## Al2Mo3V3 (space group No. 155)
DFT-r2SCAN results
hull distance: 15 meV/atom
crystal binding energy relative to isolated atoms: 5.02 eV/atom
density of states at the Fermi level: 0.66 per eV per atom
Sommerfeld parameter γ from the bare DOS at E_F: 12.48 mJ/(mol K²)
ρ_calc: 7.15 g cm⁻³

## Al3Ir2PdSc3 (space group No. 189)
DFT-r2SCAN results
hull distance: 81 meV/atom
crystal binding energy relative to isolated atoms: 5.52 eV/atom
density of states at the Fermi level: 0.60 per eV per atom
Sommerfeld parameter γ from the bare DOS at E_F: 12.78 mJ/(mol K²)
ρ_calc: 7.59 g cm⁻³
formation enthalpy with spin-orbit coupling: -0.939 eV/atom

## AuHfIn (space group No. 139)
DFT-r2SCAN results
hull distance: 105 meV/atom
crystal binding energy relative to isolated atoms: 4.47 eV/atom
density of states at the Fermi level: 0.24 per eV per atom
Sommerfeld parameter γ from the bare DOS at E_F: 1.71 mJ/(mol K²)
ρ_calc: 12.47 g cm⁻³
formation enthalpy with spin-orbit coupling: -0.425 eV/atom

## Au5Ga2Sn2 (space group No. 12)
DFT-r2SCAN results
hull distance: 76 meV/atom
crystal binding energy relative to isolated atoms: 3.34 eV/atom
density of states at the Fermi level: 0.39 per eV per atom
Sommerfeld parameter γ from the bare DOS at E_F: 8.19 mJ/(mol K²)
ρ_calc: 11.61 g cm⁻³
formation enthalpy with spin-orbit coupling: -0.090 eV/atom